| Formula | Space group | Method | Unit-cell volume (hexagonal axes, Z = 3) [Å³] |
|---|---|---|---|
| Au5Zn | R32 | PET-OMat-S (machine-learned potential) | 315.4 |